First-principles data

monoclinic MnYTeO₆ (C2/c), 300 K by r2SCAN+U => a-axis κ_ph within one 100 nm crystallite 5.9 W/mK, lattice contribution to the thermal conductivity along b within one grain of size 100 nm 5.7 W/mK, intragranular κ_lat along the c axis (grain size 100 nm) 4.6 W/mK
monoclinic ThBeAcN₃ (P2₁/m) by r2SCAN shifted to the HSE06 gap => 589 nm refractive index for polarization 15° off the c-axis 2.72, refractive index at 589 nm in a direction 26° from the a axis 2.82, b-axis refractive index at 589 nm 2.87